NiWSe4 (P2/c), uniaxial [100] strain of +0.75%
functional: PBEsol
atomic volume: 18.5 A^3/atom

Ag3Sb (Pmm2)
functional: r2SCAN
electronic density of states N(E_F) with SO coupling: 0.28 per eV per atom

Tl2MnF6 (Fm-3m)
functional: r²SCAN+U
magnetic transition temperature from mean-field theory (MFT): 1.2 K
Weiss temperature: -3.5 K
magnon bandwidth W: 0.40 meV
maximum spin wave speed c_max: 0.26 km s⁻¹

ordered ZnSe0.2S0.8 (I-4m2), H_i defect
functional: DD-RSH-CAM
transition level (1+/1-) above E_v: 2.38 eV
transition level (1+/1-) below E_c: 1.32 eV

TlIr2F11 (Ibam)
functional: r2SCAN
average Tl Bader charge: 0.98 e
average Ir Bader charge: 2.51 e
average F Bader charge: -0.55 e

ordered Sn0.5Ge0.5Se2 (I-4), superlattice, 3/3 stacking
functional: PBEsol
threshold energy for strong absorption (10 per micrometer): 1.819 eV
spectral reflectance at 589 nm: 38.05 %
refractive index at 589 nm: 3.666
optical constant k at λ = 589 nm: 1.379
refractive index at 193 nm: 1.700
optical constant k at λ = 193 nm: 2.147

Sc5Zn4Al (P4/mmm)
functional: r2SCAN
bulk modulus B_0: 82 GPa

Ag8Cu (P-31m)
functional: MEAM (force field)
elastic stiffness coefficient c44: 31.12 GPa
Poisson's ratio (Voigt–Reuss–Hill average): 0.361
longitudinal acoustic velocity (polycrystalline average): 3.936 km s⁻¹
transverse elastic wave velocity in the polycrystal: 1.835 km s⁻¹
Θ_D (elastic): 242.8 K

Na2CuHgF8 (P-1)
functional: r2SCAN
Cu–F nearest-neighbor distance: 1.76 Å
Hg–F nearest-neighbor distance: 2.05 Å
Na–F nearest-neighbor distance: 2.31 Å

VO (P4/nmm)
functional: PBEsol
lattice constant a: 2.797 Å
c-axis lattice parameter: 4.436 Å
crystal density: 6.405 g/cm3
average nearest-neighbor distance: 2.037 Å
measured: VO (Fm-3m): density 5.758 g/cm³

Sn2Si2CGe3 (Amm2)
functional: HSE06
atomic volume: 21.5 A^3/atom

CrZrSbO6 (P4_2nm), at T = 600 K
functional: r²SCAN+U
third- to second-order force ratio F_3/F_2 in percent at classical thermal displacements: 18
percent 4-phonon contribution to τ⁻¹ of heat-carrying phonons: 6
coherence contribution to lattice thermal conductivity in percent: 8

SrSbAs (P2_1/m)
functional: r²SCAN+rVV10
interband part of Im ε(ω) at a photon energy of 0.5 eV: 40
interband part of Im ε(ω) at a photon energy of 0.75 eV: 23
interband part of Im ε(ω) at a photon energy of 1 eV: 21
interband part of Im ε(ω) at a photon energy of 1.25 eV: 19
interband part of Im ε(ω) at a photon energy of 1.5 eV: 25
interband part of Im ε(ω) at a photon energy of 2 eV: 13

Mg14CoZn (Amm2)
functional: r2SCAN
stiffness coefficient c44: 24.0 GPa
stiffness coefficient c55: 21.0 GPa
stiffness coefficient c66: 35.0 GPa

CePt3B (P4mm)
functional: r2SCAN
atomic volume: 16.4 A^3/atom

YRu2Al2B (P4/mmm)
functional: r2SCAN
principal component of the electric field gradient at the aluminum site: -1.03 ×10²¹ V/m²
EFG asymmetry parameter η at the Al site: 0.00
abs(C_Q) for Al: 3.66 MHz
highest NQR transition frequency for Al: 1.10 MHz
principal component of the electric field gradient at the boron site: 1.56 ×10²¹ V/m²
EFG asymmetry parameter η at the B site: 0.00